Task: estimate the HSE06 + spin-orbit coupling result for Pd4Zr3As4 (Pm).
Answer: intrinsic σ/τ at room temperature 28 ×10¹⁸ per Ω m s, intrinsic σ/τ at 600 K 28 ×10¹⁸ per Ω m s and intrinsic σ/τ at 900 K 30 ×10¹⁸ per Ω m s

Task: estimate the r²SCAN + spin-orbit coupling result for Bi2Ca2Ba (P-3m1) (remark: The undoped crystal's own electrons and holes change the coefficient by 10 μV/K or more up to 10¹⁸ per cm³ at 900 K, and the second set's often at heavier doping and lower temperature too. Those values hang on the gap, and on giving electrons and holes the same relaxation time. r2SCAN usually makes a gap too narrow. HSE06 gives these bands a gap of 1.18 eV).
Answer: intrinsic σ/τ at 600 K 0.00026 ×10¹⁸ per Ω m s and intrinsic σ/τ at 900 K 0.017 ×10¹⁸ per Ω m s

Q: What does r²SCAN + spin-orbit coupling give for CdCuAgGeSe4 (I-4) (remark: The undoped crystal's own electrons and holes change the coefficient by 10 μV/K or more up to 10¹⁸ per cm³ at 300 K, up to 10¹⁹ at 600 K and up to 10²⁰ at 900 K, and the second set's often at heavier doping and lower temperature too. Those values, of which some even have their sign reversed, hang on the gap, and on giving electrons and holes the same relaxation time. r2SCAN usually makes a gap too narrow. HSE06 gives these bands a gap of 0.76 eV)?
A: The intrinsic σ/τ at room temperature is 0.10 ×10¹⁸ per Ω m s, the intrinsic σ/τ at 600 K is 0.74 ×10¹⁸ per Ω m s and the intrinsic σ/τ at 900 K is 1.9 ×10¹⁸ per Ω m s.

Q: What does HSE06 + spin-orbit coupling give for PtAu2F6 (P21/c)?
A: The ratio of electrical conductivity to relaxation time along the highest-conductivity axis at 900 K without doping is 0.0036 ×10¹⁸ per Ω m s, the second-highest principal conductivity over scattering time at 900 K without doping is 0.00069 ×10¹⁸ per Ω m s and the undoped σ/τ along the least conducting axis at 900 K is 0.00014 ×10¹⁸ per Ω m s.

Q: What does HSE06 + spin-orbit coupling give for GaInCu2Te2Se2 (C2)?
A: The ratio of electrical conductivity to relaxation time along the highest-conductivity axis at 600 K without doping is 0.00079 ×10¹⁸ per Ω m s, the ratio of electrical conductivity to relaxation time along the highest-conductivity axis at 900 K without doping is 0.023 ×10¹⁸ per Ω m s, the second-highest principal conductivity over scattering time at 600 K without doping is 0.00063 ×10¹⁸ per Ω m s, the second-highest principal conductivity over scattering time at 900 K without doping is 0.019 ×10¹⁸ per Ω m s, the undoped σ/τ along the least conducting axis at 600 K is 0.00062 ×10¹⁸ per Ω m s and the undoped σ/τ along the least conducting axis at 900 K is 0.019 ×10¹⁸ per Ω m s.

Q: What does r²SCAN + spin-orbit coupling give for AgSbTe2 (R-3m) (remark: The undoped crystal's own electrons and holes change the coefficient by 10 μV/K or more up to 10²¹ per cm³ at 300 K, up to 10²¹ at 600 K and up to 10²¹ at 900 K, and the second set's often at heavier doping and lower temperature too. Those values hang on the overlap, and on giving electrons and holes the same relaxation time. r2SCAN can close a real gap. HSE06 gives these bands no gap)?
A: The a-axis electrical conductivity per relaxation time σ/τ of the undoped material at room temperature is 150 ×10¹⁸ per Ω m s, the a-axis electrical conductivity per relaxation time σ/τ of the undoped material at 600 K is 160 ×10¹⁸ per Ω m s, the a-axis electrical conductivity per relaxation time σ/τ of the undoped material at 900 K is 170 ×10¹⁸ per Ω m s, the c-axis electrical conductivity per relaxation time σ/τ of the undoped material at room temperature is 150 ×10¹⁸ per Ω m s, the c-axis electrical conductivity per relaxation time σ/τ of the undoped material at 600 K is 160 ×10¹⁸ per Ω m s and the c-axis electrical conductivity per relaxation time σ/τ of the undoped material at 900 K is 170 ×10¹⁸ per Ω m s.

Q: What does r²SCAN + spin-orbit coupling give for K4ZnAs2 (R-3m) (remark: The undoped crystal's own electrons and holes change the coefficient by 10 μV/K or more up to 10¹⁸ per cm³ at 900 K, and the second set's often at heavier doping and lower temperature too. Those values hang on the gap, and on giving electrons and holes the same relaxation time. r2SCAN usually makes a gap too narrow. HSE06 gives these bands a gap of 1.41 eV)?
A: The a-axis electrical conductivity per relaxation time σ/τ of the undoped material at 900 K is 0.012 ×10¹⁸ per Ω m s and the c-axis electrical conductivity per relaxation time σ/τ of the undoped material at 900 K is 0.014 ×10¹⁸ per Ω m s.

Q: What does r²SCAN + spin-orbit coupling give for Ge2TeSe (R-3m) (remark: The undoped crystal's own electrons and holes change the coefficient by 10 μV/K or more up to 10¹⁸ per cm³ at 600 K and up to 10¹⁹ at 900 K, and the second set's often at heavier doping and lower temperature too. Those values hang on the gap, and on giving electrons and holes the same relaxation time. r2SCAN usually makes a gap too narrow. HSE06 gives these bands a gap of 0.44 eV)?
A: The a-axis electrical conductivity per relaxation time σ/τ of the undoped material at room temperature is 0.067 ×10¹⁸ per Ω m s, the a-axis electrical conductivity per relaxation time σ/τ of the undoped material at 600 K is 1.3 ×10¹⁸ per Ω m s, the a-axis electrical conductivity per relaxation time σ/τ of the undoped material at 900 K is 5.5 ×10¹⁸ per Ω m s, the c-axis electrical conductivity per relaxation time σ/τ of the undoped material at room temperature is 0.070 ×10¹⁸ per Ω m s, the c-axis electrical conductivity per relaxation time σ/τ of the undoped material at 600 K is 1.4 ×10¹⁸ per Ω m s and the c-axis electrical conductivity per relaxation time σ/τ of the undoped material at 900 K is 5.4 ×10¹⁸ per Ω m s.

Q: What does HSE06 + spin-orbit coupling give for SnCaBa (Pnma)?
A: The intrinsic σ/τ at room temperature is 3.7e-05 ×10¹⁸ per Ω m s, the intrinsic σ/τ at 600 K is 0.025 ×10¹⁸ per Ω m s and the intrinsic σ/τ at 900 K is 0.27 ×10¹⁸ per Ω m s.

Q: What does HSE06 + spin-orbit coupling give for BeZnGe2As4 (I-4)?
A: The a-axis electrical conductivity per relaxation time σ/τ of the undoped material at 600 K is 4e-05 ×10¹⁸ per Ω m s, the a-axis electrical conductivity per relaxation time σ/τ of the undoped material at 900 K is 0.0042 ×10¹⁸ per Ω m s, the c-axis electrical conductivity per relaxation time σ/τ of the undoped material at 600 K is 3.1e-05 ×10¹⁸ per Ω m s and the c-axis electrical conductivity per relaxation time σ/τ of the undoped material at 900 K is 0.0034 ×10¹⁸ per Ω m s.

Q: What does r²SCAN + spin-orbit coupling give for Mg5ZnN4 (Pmmn)?
A: The intrinsic σ/τ at 900 K is 0.0016 ×10¹⁸ per Ω m s.

Q: What does HSE06 + spin-orbit coupling give for Bi2ZnCa2 (Cmc2_1)?
A: The c-axis electrical conductivity per relaxation time σ/τ of the undoped material at room temperature is 4.0 ×10¹⁸ per Ω m s, the c-axis electrical conductivity per relaxation time σ/τ of the undoped material at 600 K is 5.0 ×10¹⁸ per Ω m s and the c-axis electrical conductivity per relaxation time σ/τ of the undoped material at 900 K is 6.4 ×10¹⁸ per Ω m s.